Computed values

When Y2PdPt3Al2 [P3m1, #156] is calculated with r2SCAN, the superconducting temperature at other mu star (0.10) is 0.24 K and the superconducting temperature at other mu star (0.16) is 0.00 K. We ran r2SCAN on Nb3Al3C [Fd-3m, #227] and found that its superconducting temperature at other mu star (0.10) is 3.7 K and its superconducting temperature at other mu star (0.16) is 1.3 K. When TaPt2 [Cmcm] is calculated with r2SCAN, the superconducting temperature at other mu star (0.10) is 0.50 K and the superconducting temperature at other mu star (0.16) is 0.00 K. When Hf6CoBi2 [P-62m, #189] is calculated with PBEsol + SOC, the superconducting temperature at other mu star (0.10) is 0.89 K and the superconducting temperature at other mu star (0.16) is 0.21 K.